compound; symmetry; method; result
KGaTe2; I4/mcm; GGA-PBEsol; volume of the unit cell (Z = 4) 495.0 Å³
orthorhombic BaS3; No. 41; r²SCAN+SOC; "cell volume 457.8 Å³; number of atoms in the cell 16; volume per atom 28.61 Å³"
rhombohedral YBiTe3; No. 160; LDA; unit cell volume (hexagonal axes, Z = 3) 478.6 Å³
SnGeO4; I41md; LDA; "cell volume V 249.9 Å³; number of atoms in the cell 24; volume per atom 10.41 Å³"
tetragonal Mn3Ni2Be20Al5; No. 119; r²SCAN; "cell volume V 553.8 Å³; number of formula units Z 2; volume per atom 9.230 Å³"
calcite-type LuBO3; -; GGA-PBEsol; "cell volume V (hexagonal axes) 337.2 Å³; number of formula units Z 6"
C15 HfCr2; -; HSE; "unit cell volume 347.0 Å³; number of atoms in the cell 24"
tetragonal Sc2TcAl; No. 123; GGA-PBEsol; volume of the unit cell (4 atoms) 70.96 Å³
Mg2BN2Cl; C2/c; r²SCAN-L; "cell volume V 353.8 Å³; number of formula units Z 4; volume per atom 14.74 Å³"
cubic Ag2O; No. 225; r²SCAN; "volume of the conventional unit cell 185.4 Å³; number of formula units Z 4"
α-V2C; -; r²SCAN+rVV10; volume of the conventional unit cell (12 atoms) 128.8 Å³
rhombohedral K3Na3SbAs2H3; No. 146; r²SCAN; "cell volume (hexagonal axes) 943.8 Å³; number of formula units Z 3"
monoclinic CaV2O6; No. 12; r²SCAN; cell volume (Z = 4) 483.1 Å³
rhombohedral Ge2SiN4; No. 160; LDA; "unit cell volume (hexagonal axes) 382.8 Å³; number of atoms in the cell 42"
hexagonal BaPdSb; No. 187; r²SCAN+rVV10; unit-cell volume (Z = 1) 88.95 Å³
trigonal GeHf2C3; No. 156; GGA-PBEsol; "volume of the unit cell (Z = 2) 173.3 Å³; volume per atom 14.44 Å³"
tetragonal In2CS; No. 122; GGA-PBEsol; "unit cell volume 326.8 Å³; number of formula units Z 4; volume per atom 20.43 Å³"
rhombohedral BeCd2ZnTe4; No. 160; SOGGA; unit cell volume (hexagonal axes, Z = 3) 699.6 Å³
tetragonal YCoIn5; No. 123; vdW-DF-C09; "cell volume V (7 atoms) 151.7 Å³; volume per atom 21.68 Å³"
orthorhombic NbTiSi; No. 69; r²SCAN+SOC; unit cell volume (24 atoms) 381.2 Å³
tetragonal HfZr2TiS8; No. 111; GGA-PBEsol; "cell volume V 233.2 Å³; number of formula units Z 1"
tetragonal ScHfRuIn; No. 99; HSE; "conventional cell volume 76.17 Å³; number of atoms in the cell 4"
CdGeZn2Sn2O8; C2/m; SevenNet-0 (machine-learned potential); "volume of the conventional unit cell 375.0 Å³; number of atoms in the cell 28; volume per atom 13.39 Å³"
orthorhombic CmNi; No. 63; r²SCAN; "conventional cell volume 161.3 Å³; number of atoms in the cell 8; volume per atom 20.16 Å³"
trigonal Lu2CuAl3; No. 156; HSEsol; "cell volume V 115.1 Å³; number of formula units Z 1"
cubic RbLi2Bi; No. 225; r²SCAN; cell volume V (16 atoms) 429.0 Å³
orthorhombic LiMnCrO4; No. 74; r²SCAN+U; "cell volume 275.0 Å³; number of atoms in the cell 28"
Zr10Sn3Sb3; P-62m; r²SCAN; volume of the conventional unit cell (Z = 1) 362.2 Å³
zinc-blende ZnSe; -; MACE-MPA-0+D3(BJ) (machine-learned potential); "unit cell volume 182.6 Å³; number of formula units Z 4"
vacancy-ordered double perovskite Rb2ZrCl6; Fm-3m; r²SCAN+rVV10; "cell volume V 1016 Å³; number of formula units Z 4"
Ca2Ni3CuSiGe; P3m1; SOGGA; unit cell volume (8 atoms) 135.5 Å³
NdLu2CrSe6; P21/m; GGA-PBE; "unit-cell volume 485.0 Å³; number of atoms in the cell 20"